Calculated properties

Compound & Space group & System & Method & Remark & Result \\
\hline
trigonal YF3 (yttrium trifluoride) & P-3c1, #165 & Hf_Y defect & r2SCAN with HSE06 band edges & further charges may be stable & number of unpaired electrons (q = +1) 0.00; number of unpaired electrons (q = 0) 1; number of unpaired electrons (q = -2) 1 \\
hexagonal CaCuSb & P63/mmc, #194 & vanadium-for-copper substitution & r2SCAN with HSE06 band edges & - & number of unpaired electrons (q = 0) 4; number of unpaired electrons (q = -1) 5 \\